First-principles data

compound  symmetry  theory  computed least direct gap with spin-orbit coupling [eV]
lead protactinium oxide (PbPa₂O₇)  R3̄m  DFT (r2SCAN)  1.61